Calculated properties

formula; symmetry; functional; lowest Fermi level attainable by p-type doping, referenced to the VBM [eV]
Ge2WN4; P63/mmc, #194; the study of doping limits (r2SCAN+rVV10, against HSE06's band edges); -1.35
Y2Ge3S3Br3; P-31m; the study of doping limits (r2SCAN+rVV10, against HSE06's band edges); 0.18